First-principles data

Q: What does r²SCAN give for Sn2HfGeAs4 (Cm)?
A: The volume of the unit cell (16 atoms) is 466.9 Å³.

Task: estimate the EAM (force field) result for MoFe2Al (I4/mmm) (remark: doubtful).
Answer: volume of the unit cell (8 atoms) 109.3 Å³

Q: What does LDA give for tetragonal CdMgCa₁₀ (I4/mmm)?
A: The unit cell volume is 861.4 Å³ and the number of formula units Z is 2.

Task: estimate the PBE result for hexagonal Ir₁₁Er₃B₄ (P6/mmm).
Answer: volume of the conventional unit cell 267.3 Å³, number of formula units Z 1 and volume per atom 14.85 Å³

Task: estimate the PBEsol result for TaPt4Ni4 (I4/mmm).
Answer: conventional cell volume 240.4 Å³ and number of formula units Z 2

Q: What does r²SCAN give for orthorhombic MnNiGe (Pnma)?
A: The cell volume V is 158.0 Å³, the number of atoms in the cell is 12 and the volume per atom is 13.17 Å³.

Q: What does optB88-vdW give for rhombohedral CS₁₄ (R-3m)?
A: The unit-cell volume (hexagonal axes, 45 atoms) is 1126 Å³.

Task: estimate the PBE result for rhombohedral NiFe (R-3m).
Answer: conventional cell volume (hexagonal axes, 6 atoms) 68.36 Å³

Q: What does optB88-vdW give for Li5Cu (P4/mmm) (remark: doubtful: it relaxed to a cell whose proportions differ from the given one's by over 8%)?
A: The volume of the conventional unit cell is 105.2 Å³ and the number of formula units Z is 1.

Task: estimate the r²SCAN result for double perovskite IrSm₂LiO₆.
Answer: unit cell volume 235.2 Å³ and number of formula units Z 2

Task: estimate the PBE+D3(BJ) result for VSnS4 (P2/m).
Answer: unit cell volume (6 atoms) 117.1 Å³ and volume per atom 19.51 Å³

Q: What does r2SCAN+rVV10 give for tetragonal AlCo₂Ir (P4/mmm)?
A: The unit-cell volume is 47.22 Å³ and the number of formula units Z is 1.

Q: What does PET-OMAD-S (machine-learned potential) give for ZnCd4S3Se2 (R3m)?
A: The cell volume (hexagonal axes) is 747.5 Å³, the number of atoms in the cell is 30 and the volume per atom is 24.92 Å³.

Task: estimate the r2SCAN+rVV10 result for tetragonal SnTm₂Te (I4₁/amd).
Answer: unit-cell volume 453.4 Å³ and number of formula units Z 4

Task: estimate the r²SCAN result for orthorhombic Bi₃Pd₄Sr₂ (Cmce).
Answer: cell volume V 855.7 Å³ and number of atoms in the cell 36

Task: estimate the r²SCAN result for orthorhombic BiIn₅Se₄ (Immm).
Answer: conventional cell volume 527.3 Å³ and number of atoms in the cell 20